DFT results

| compound | theory | result |
|---|---|---|
| C15 LuRh2 | rev-vdW-DF2 | cell volume V (24 atoms) 408.7 Å³ |
| B2 CoSi | GGA-PBE | cell volume V (Z = 1) 21.62 Å³ |